First-principles data

Compound; Symmetry; Case; Theory; Result
RhCo4; I4/m; -; PBEsol+DMFT; electronic heat capacity coefficient γ 65.85 mJ/(mol K²)
YFe6Zn6; Immm; -; r²SCAN; "energy above hull 146 meV/atom; cohesive energy 3.18 eV/atom; states at Fermi level 0.63 per eV per atom; unenhanced Sommerfeld coefficient 19.4 mJ/(mol K²); density 7.31 g/cm³"
SrCu2GaSe4; I-42m; -; r²SCAN; "energy above hull 76 meV/atom; cohesive energy 3.68 eV/atom; states at Fermi level 0.46 per eV per atom; unenhanced Sommerfeld coefficient 8.72 mJ/(mol K²); density 5.47 g/cm³"
Ir2PtNi; Cmcm; -; PBEsol+DMFT; electronic heat capacity coefficient γ 11.612 mJ/(mol K²)
NbSiSe; P4/nmm; under biaxial strain of -1.6% in the (001) plane; PBEsol+DMFT; electronic heat capacity coefficient γ 3.312 mJ/(mol K²)
YCuGa3; I-4m2; -; r²SCAN; "energy above hull 11 meV/atom; cohesive energy 3.84 eV/atom; states at Fermi level 0.19 per eV per atom; unenhanced Sommerfeld coefficient 2.30 mJ/(mol K²); density 6.86 g/cm³"
MoMnAl; I4mm; -; r²SCAN; "energy above hull 134 meV/atom; cohesive energy 4.28 eV/atom; states at Fermi level 0.71 per eV per atom; unenhanced Sommerfeld coefficient 5.04 mJ/(mol K²); density 6.81 g/cm³"
YAgInSn; Pmmm; -; r²SCAN; "energy above hull 52 meV/atom; cohesive energy 3.63 eV/atom; states at Fermi level 0.31 per eV per atom; unenhanced Sommerfeld coefficient 2.92 mJ/(mol K²); density 7.70 g/cm³; formation energy with spin-orbit coupling -0.464 eV/atom"
spiroffite (Mn2Te3O8); -; -; r2SCAN+U; "isochoric heat capacity (50 K) 57 J/(mol K); isochoric heat capacity (100 K) 126 J/(mol K); isochoric heat capacity (200 K) 212 J/(mol K); isochoric heat capacity (298 K) 256 J/(mol K); isochoric heat capacity (600 K) 303 J/(mol K); isochoric heat capacity (1000 K) 316 J/(mol K)"
Ce3Pb4Sn3; Cmmm; -; r²SCAN; "energy above hull 5 meV/atom; cohesive energy 3.88 eV/atom; states at Fermi level 0.61 per eV per atom; unenhanced Sommerfeld coefficient 14.3 mJ/(mol K²); density 9.20 g/cm³; formation energy with spin-orbit coupling -0.602 eV/atom"
Sr2ScIrO6; C2/m; -; r²SCAN; "energy above hull 0.0 meV/atom; cohesive energy 5.82 eV/atom; states at Fermi level 0.29 per eV per atom; unenhanced Sommerfeld coefficient 6.7 mJ/(mol K²); density 6.64 g/cm³; formation energy with spin-orbit coupling -2.660 eV/atom"
Pd2CuBi; P4/mmm; -; r²SCAN; "energy above hull 135 meV/atom; cohesive energy 3.68 eV/atom; states at Fermi level 0.33 per eV per atom; unenhanced Sommerfeld coefficient 3.08 mJ/(mol K²); density 11.83 g/cm³; formation energy with spin-orbit coupling -0.037 eV/atom"